Simulation summary

Ta2HfMoP4 (space group P3m1), on the lattice of Ta2NbMoP4 by r²SCAN => room-temperature resistivity 44.3 uOhm cm
Ca2Pt3Si (space group R-3m) by r²SCAN => room-temperature resistivity 22.0 uOhm cm
Pd3Ge (space group I4/mcm) by r²SCAN => room-temperature resistivity 40.7 uOhm cm
ZrNb3C4 (space group I4/mmm) by PBEsol => room-temperature resistivity 22.1 uOhm cm
AgCuSb (space group F-43m) by PBEsol => room-temperature resistivity 8.3 uOhm cm
BaZn2 (space group C2/c) by r²SCAN => room-temperature resistivity 77.0 uOhm cm
Ti3GaN2 (space group P63/mmc) by PBEsol => room-temperature resistivity 63.4 uOhm cm
Ru5Rh3 (space group Amm2) by PBEsol => room-temperature resistivity 9.8 uOhm cm